[r2SCAN] Ti2NbGa3 (No. 65): colour CIELAB (L*) = 75, colour CIELAB (a*) = 1, colour CIELAB (b*) = 2, colour CIELAB (C*) = 2
[r2SCAN+rVV10] InSb2Se (No. 11): nearest neighbours (In–Se) = 2.71 Å, nearest neighbours (Sb–Sb) = 2.86 Å
[r2SCAN + spin-orbit coupling] FeRh4Ge2 (No. 166): spin magnetisation = 0.50 T
[r2SCAN] RbSrOs2O8 (No. 12): magnetic moment = 0.1 μB per atom
[r2SCAN+rVV10] RbOH·3H2O (No. 14): hole mass (at 16° from the normal to the bc plane) = 6.0 m_e, hole mass (along b) = 15 m_e, hole mass (at 16° from c) = 46 m_e
[r2SCAN+rVV10] Zr7Se8S6 (No. 147): formation energy = -1.6 eV per atom
[r2SCAN] Cs2Ce(PO4)2 (No. 164): mean Bader basin volume (Cs) = 36.9 Å³, mean Bader basin volume (Ce) = 16.1 Å³, mean Bader basin volume (P) = 2.8 Å³, mean Bader basin volume (O) = 18.1 Å³
[r2SCAN+rVV10 with HSE06 band edges] F-43m TiCoSb(100) on I4mm Pb2ZrTiO6(110) [perovskite (100)]: valence offset (film less substrate) = 2.18 eV
[r2SCAN] AuPt (P-6m2): density = 16.14 g/cm³, mean distance to the nearest neighbour = 2.707 Å, lattice constant a = 4.148 Å, lattice constant c = 2.707 Å, mean distance from the Pt site to its 8 nearest neighbours = 2.740 Å
[r2SCAN+rVV10] Cs2YCuI6 (No. 12): energy above hull = 57 meV/atom, cohesive energy = 3.26 eV/atom, density = 4.81 g/cm³, formation energy with spin-orbit coupling = -1.365 eV/atom
[r2SCAN] PtBe (No. 198): formation energy = -0.7 eV per atom
[r2SCAN+rVV10] C12H15ClN4O7 (P-1): field gradient Vzz (Cl) = 36.0 ×10²¹ V/m², field gradient's asymmetry (Cl) = 0.12, quadrupole coupling size (Cl) = 71.1 MHz, highest NQR line (Cl) = 35.6 MHz
[r2SCAN+U] CsV(SO4)2 (No. 147): energy above hull = 0.0 meV/atom, density = 3.40 g/cm³
[PBEsol] NaLa2TaS4O2 (P1) (remark: doubtful: the cell and its end members may not have kept one structure): energy of mixing from NaLa2TaO6 and NaLa2TaS6 in the R3 structure = -62.72 meV/atom
[PET-OMAD-S (machine-learned potential)] Ge2SnSSe2 (No. 5), C2-ordered, unlike-pair fraction 50%: volume = 23 Å³ per atom
[r2SCAN] double perovskite Ba2ErSbO6: vibrational free energy (50 K) = 54 meV/atom, vibrational free energy (100 K) = 52 meV/atom, vibrational free energy (200 K) = 39 meV/atom, vibrational free energy (298 K) = 17 meV/atom, vibrational free energy (600 K) = -88 meV/atom, vibrational free energy (1000 K) = -283 meV/atom
[r2SCAN] CaHfZrIr2 (No. 119): states at the Fermi level per eV per atom of its element (Ca 3d) = 0.37, states at the Fermi level per eV per atom of its element (Hf 5d) = 0.91, states at the Fermi level per eV per atom of its element (Zr 4d) = 1.00, states at the Fermi level per eV per atom of its element (Ir 5d) = 0.21
[r2SCAN] YMnAl11 (No. 12): bulk modulus = 87 GPa
[r2SCAN] NbMn2P12 (No. 15), (10-1) surface, terminated by P over 3 P: tensile surface stress averaged over directions = 0.0 N/m
[r2SCAN+rVV10] HoSI (No. 59), at a temperature of 300 K: median speed (heat carriers along the worst direction) = 0.80 km/s, median lifetime (heat carriers along the worst direction) = 14 ps
[SevenNet-l3i5+D3(BJ) (machine-learned potential)] LiRuF6 (No. 149), +1.2% (0001) biaxial strain: volume = 12 Å³ per atom
[SG4] Pd15AgSn4 (No. 123): formation energy = -0.5 eV per atom
[r2SCAN] UCo5 (No. 166): interband ε2 (0.5 eV) = 99, interband ε2 (0.75 eV) = 66, interband ε2 (1 eV) = 50, interband ε2 (1.25 eV) = 43, interband ε2 (1.5 eV) = 39, interband ε2 (2 eV) = 28
[HSE06] Mg3ZnO4 (Cmmm), Al on Mg's site, site 2a at 0 0 0: transition level above valence band (+1/0) = 5.26 eV, transition level below conduction band (+1/0) = 0.03 eV